Computed values

Compound & Space group & Case & Method & Surface ionization energy [eV] \\
\hline
Ca5SSe4(001) & Immm & outermost layer half a plane of CaS, subsurface CaSe, from the bulk band edges & r²SCAN+rVV10 & 4.69 \\